Computed values

With r2SCAN+rVV10, we obtain for glassy Si0.7N0.13O0.09H0.08 (ρ = 2.172 g/cm³) (remark: a learned potential made the glass) a Young's modulus of 94.553 GPa, a mean coordination of 3.631, a mean bond length of 2.160 Å, a formation energy of -0.376 eV/atom and a pressure of -2.765 GPa.
Calculations on glassy silicon-nitrogen (47 at.% Si and 53 at.% N, ρ = 2.884 g/cm³) with r2SCAN+rVV10 (remark: a learned potential made the glass) yield a Young's modulus of 243.340 GPa, a mean coordination of 3.477, a mean bond length of 1.807 Å, a formation energy of -0.956 eV/atom and a pressure of -6.307 GPa.